Computed values

r2SCAN meta-GGA run on rhombohedral Ba3Pd7Sn2 (R-3m) finished: N(EF) with SOC = 0.39 per eV per atom
r2SCAN+U run on monoclinic CaMoSbO6 (C2/c) finished: ω_max = 740 1/cm, highest long-wavelength LO phonon frequency ωLO = 740 1/cm, average phonon wavenumber = 371 1/cm, Debye temperature θD from the average phonon frequency = 712 K, width of the largest phonon bandgap = 32 1/cm, zero-point energy correction = 69.1 meV atom⁻¹
r2SCAN meta-GGA run on tetragonal Y2CoRhB2N2 (P-4m2) finished: bulk modulus B0 = 206 GPa
HSE06 hybrid DFT run on tetragonal CoPtP (P4/nmm) finished: theoretical fundamental gap including spin–orbit effects = 0.00 eV
optB88-vdW+U run on tetragonal Ba2Sc2O5 (P4/mmm), Ti(Sc) defect, 1 out of 8 (remark: doubtful) finished: total magnetic moment per cell = 0.178 μ_B, largest on-site spin moment = 0.018 μ_B
DFT-LDA run on orthorhombic Li2HgSiS2Se2 (Fmm2) finished: V/N = 21 Å^3/atom
DFT-LDA run on monoclinic ScInCl4Br2 (C2) finished: formation energy = -1.8 eV atom⁻¹
DFT-LDA run on Mg2HfO4 (C2/m) finished: V/N = 12 Å^3/atom
r2SCAN meta-GGA run on rhombohedral Rh3Ga2Al2 (R-3m) finished: σ_abs/V for a small spherical nanoparticle in water at λ = 400–700 nm = 23 μm²/μm³, σ_abs/V for a small spherical nanoparticle in water at λ = 700–1350 nm = 7.1 μm²/μm³
r2SCAN+rVV10 run on orthorhombic PbTe (Cmcm) finished: 6s-projected electron count per Pb site in the occupied bands = 1.9, band center ε_6s − E_VBM of occupied Pb states = -7.55 eV, 6p-projected electron count per Pb site in the occupied bands = 1.8, 5s-projected electron count per Te site in the occupied bands = 1.8, band center ε_5s − E_VBM of occupied Te states = -10.48 eV, 5p-projected electron count per Te site in the occupied bands = 4.4
DFT (PBEsol) run on wurtzite CdTe (P63mc) finished: bulk modulus B0 = 42 GPa [expt.: CdTe (4-coordinated): bulk modulus = 42 GPa]
HSE06 hybrid DFT run on cubic Sc2O3 (Ia-3), N on O's site next to N on O's site (remark: the host may rearrange around N_O–N_O(+4)) finished: complex binding energy for Fermi level at the host's own trapped hole's level (energy released on pairing) = -1.74 eV
r2SCAN meta-GGA run on MgIr2 deposited on 6H-SiC(0001) finished: specific interfacial energy = 0.89 J/m²
r2SCAN meta-GGA run on orthorhombic ScTaPt2Sn2 (Pmn21) finished: theoretical direct gap Eg^dir = 0.97 eV, theoretical fundamental gap including spin–orbit effects = 0.71 eV
r2SCAN+rVV10 run on monoclinic RbAcMgSe3 (P21/m) finished: energy above hull (E_hull) = 70 meV atom⁻¹, cohesive energy per atom = 4.25 eV atom⁻¹, mass density = 4.51 g/cm^3, formation energy per atom including spin-orbit coupling = -1.813 eV atom⁻¹
r2SCAN meta-GGA run on Ba8RhCuAu2 (P2/m) finished: worst-axis resistivity scaling figure of merit ρ0 × λ = 46.3 ×10⁻¹⁶ Ω m²
r2SCAN meta-GGA run on YV6Sn2Ge4 (P6/mmm) finished: EFG Vzz (Y) = -3.44 ×10²¹ V/m², yttrium electric field gradient (EFG) asymmetry parameter = 0.00, EFG Vzz (V) = -6.66 ×10²¹ V/m², vanadium electric field gradient (EFG) asymmetry parameter = 0.88, magnitude of CQ(V) = 8.38 MHz, highest nuclear quadrupole resonance frequency of vanadium = 1.65 MHz
DFT (PBEsol) run on Cs3AsO4 (Imm2) finished: formation energy = -1.7 eV atom⁻¹ [expt.: Cs3AsO4 (phase not stated): formation enthalpy = -1668.5 kJ/mol (298.15 K)]
r2SCAN+rVV10 run on Ni(001) on Ta2O5(100) (remark: this method failed a lab check: a work of adhesion's change between two substrates) finished: interfacial cleavage energy = 1.43 J/m², work of adhesion (limited to the metal's work of cohesion) = 1.43 J/m², Young–Dupré contact angle = 121 deg
Ziman's formula (on r2SCAN's electron-phonon coupling, with PBEsol's spin-orbit correction) run on tetragonal In4As3Te (I-42m) finished: d ln ρe-ph/dT at room temperature (r2SCAN, SOC-corrected where applicable) = 0.345 % per K
r2SCAN+D3(BJ) run on TaNbCSe2, sheet, two layers, parallel, Se over Se (remark: doubtful) finished: work function Φ = 5.1 eV
HSE06 hybrid DFT run on HfZrO4 (Pc), Sr on Hf's site next to Y on Hf's site, an ordered alloy (remark: the host may rearrange around Sr_Hf–Y_Hf(+1)) finished: total spin moment for q = +1 = 2 μ_B
r2SCAN meta-GGA run on tetragonal ordered Hf0.5Zr0.5Ga (I41md) finished: EFG Vzz (Hf) = -5.90 ×10²¹ V/m², hafnium electric field gradient (EFG) asymmetry parameter = 0.11, magnitude of CQ(Hf) = 481 MHz, highest nuclear quadrupole resonance frequency of hafnium = 103 MHz, EFG Vzz (Zr) = -1.87 ×10²¹ V/m², zirconium electric field gradient (EFG) asymmetry parameter = 0.34
DFT (PBEsol) run on orthorhombic ordered W0.5Mo0.5 (Cmmm) finished: speed of sound (shear waves, polycrystal) = 3.066 km s⁻¹, θD from the mean sound velocity = 408.4 K
r2SCAN+rVV10 run on orthorhombic SrMgTe2 (Pnma) finished: nearest-neighbour bond length d(Mg–Te) = 2.73 Å, nearest-neighbour bond length d(Sr–Te) = 3.17 Å
MACE-MPA-0 (machine-learned potential) run on BaSr2MgAs2O (I4mm) finished: formation energy = -1.4 eV atom⁻¹
r2SCAN meta-GGA run on tetragonal Sr2AlIrSbO3 (P4/nmm) finished: theoretical band gap Eg = 0.0 eV
mBEEF run on trigonal TiSi3C4 (P3m1) finished: V/N = 11 Å^3/atom
r2SCAN meta-GGA run on orthorhombic Ti3VC3 (Cmcm) finished: EFG Vzz (V) = -9.64 ×10²¹ V/m², vanadium electric field gradient (EFG) asymmetry parameter = 0.73, magnitude of CQ(V) = 12.1 MHz, highest nuclear quadrupole resonance frequency of vanadium = 2.45 MHz
r2SCAN meta-GGA run on Pd8Ga2As (C2/m) finished: EFG Vzz (Ga) = 2.86 ×10²¹ V/m², gallium electric field gradient (EFG) asymmetry parameter = 0.11, magnitude of CQ(Ga) = 11.8 MHz, highest nuclear quadrupole resonance frequency of gallium = 5.92 MHz, EFG Vzz (As) = -2.94 ×10²¹ V/m², arsenic electric field gradient (EFG) asymmetry parameter = 0.72
vdW-DF-cx run on orthorhombic CdSi (Cmcm) finished: formation energy = 0.3 eV atom⁻¹
r2SCAN+rVV10 run on glassy Te0.69Se0.18Ga0.13 (remark: a learned potential made the glass; this method failed its lab check; its conductivities tend to be low) finished: thermal conductivity at room temperature from Allen-Feldman theory = 0.139 W/(m·K), thermal diffusivity coefficient at room temperature = 0.117 mm²/s